formula & space group & case & method & result \\
\hline
Fe$_{2}$RhPd & P4/mmm, no. 123 & - & r²SCAN & bulk modulus B$_{0}$ 192 GPa \\
V$_{2}$Mo$_{3}$ & R$\bar{3}$m, no. 166 & (11$\bar{2}$0) surface plane & r²SCAN & work function φ 4.61 eV \\